DFT results

r²SCAN+rVV10 run on RbAs (space group P212121) finished: bulk modulus B = 18 GPa
PBEsol run on zinc-blende CdS (space group F-43m) finished: bulk modulus B = 61 GPa; vs experimental value: CdS (wurtzite, P63mc): bulk modulus 62.6 GPa